When Y2ScH6 (yttrium scandium hydride) [Immm, No. 71] is calculated with r²SCAN, the unit-cell volume is 194.6 Å³ and the number of formula units Z is 2.
When intermetallic Hf2W3Pt [R-3m, No. 166] is calculated with PET-OMat-S (machine-learned potential), the unit-cell volume (hexagonal axes, 18 atoms) is 325.4 Å³.
We ran vdW-DF2 on PtCoO2 [R-3m] and found that its unit-cell volume (hexagonal axes, Z = 3) is 136.8 Å³.
When Pt3Co5Si8 (platinum cobalt silicide) [Cm, No. 8] is calculated with GGA-PBE, the unit-cell volume is 419.4 Å³ and the number of formula units Z is 2.
When LiZnFeMo3O8 [R3m, No. 160] is calculated with r²SCAN, the unit-cell volume (hexagonal axes, 84 atoms) is 906.4 Å³.
We ran GFN1-xTB (tight binding) on AlB3P4 [Imm2, No. 44] (remark: doubtful: it relaxed to a cell whose proportions differ from the given one's by over 8%) and found that its unit-cell volume (Z = 2) is 306.8 Å³.
We ran r2SCAN+SOC on VMo2AlN4 (vanadium molybdenum aluminum nitride) [P3m1, No. 156] and found that its unit-cell volume is 89.99 Å³ and its number of formula units Z is 1.
When Ca3La7Ce3N13 (calcium lanthanum cerium nitride) [Cm, No. 8] is calculated with r²SCAN, the unit-cell volume (52 atoms) is 902.2 Å³ and the volume per atom is 17.35 Å³.
We ran r²SCAN on Rb2BiSbO4 [C2] and found that its unit-cell volume (16 atoms) is 338.5 Å³.
We ran GGA-PBE on W3ZrN4 (tungsten zirconium nitride) [P3m1, No. 156] and found that its unit-cell volume is 101.6 Å³ and its number of atoms in the cell is 8.
When intermetallic CrFeIr2 [I-4m2, No. 119] is calculated with LDA, the unit-cell volume is 97.83 Å³, the number of atoms in the cell is 8 and the volume per atom is 12.23 Å³.
When Cs2NaLiSe2 (cesium sodium lithium selenide) [P-4m2, No. 115] is calculated with GGA-PBEsol, the unit-cell volume is 183.6 Å³ and the number of formula units Z is 1.
We ran r²SCAN on intermetallic Y4Rh2Ga [R-3m, No. 166] and found that its unit-cell volume (hexagonal axes, 21 atoms) is 489.7 Å³.
When L12 YPt3 [Pm-3m, No. 221] is calculated with GGA-PBE, the unit-cell volume (4 atoms) is 70.08 Å³.
We ran r2SCAN+rVV10 on CdIn2Zr2S8 [Imm2] and found that its unit-cell volume is 612.0 Å³ and its number of formula units Z is 2.
We ran r²SCAN on intermetallic La2MgRu2 [P4/mbm, No. 127] and found that its unit-cell volume is 233.3 Å³, its number of atoms in the cell is 10 and its volume per atom is 23.33 Å³.
When CdCoO3 (cadmium cobalt oxide) [Pnma, No. 62] is calculated with r²SCAN, the unit-cell volume is 210.0 Å³ and the number of atoms in the cell is 20.
When elemental phosphorus [I2_13, No. 199] is calculated with r²SCAN, the unit-cell volume is 155.8 Å³ and the number of atoms in the cell is 8.
We ran HSE on intermetallic Ag7Cu [Fmmm, No. 69] and found that its unit-cell volume (32 atoms) is 546.3 Å³.
When CsLaZnTe3 (cesium lanthanum zinc telluride) [Cmcm, No. 63] is calculated with r²SCAN, the unit-cell volume (24 atoms) is 954.0 Å³.
We ran HSE12s on intermetallic Ag4RhNi [I422, No. 97] and found that its unit-cell volume is 207.5 Å³ and its number of formula units Z is 2.
When Ge2BiSb3S8 [C222, No. 21] is calculated with PET-OMat-S (machine-learned potential), the unit-cell volume (Z = 2) is 667.7 Å³ and the volume per atom is 23.85 Å³.
When LiAgPdO2 (lithium silver palladium oxide) [Imm2, No. 44] is calculated with GGA-PBE, the unit-cell volume is 127.4 Å³ and the number of formula units Z is 2.
When In10SnS14 (indium tin sulfide) [Pm, No. 6] is calculated with r²SCAN, the unit-cell volume (Z = 1) is 596.0 Å³.